Task: estimate the r2SCAN+U result for RbVBP₂O₈(OH) (No. 14).
Answer: volume of the unit cell (60 atoms) 747.0 Å³ and volume per atom 12.45 Å³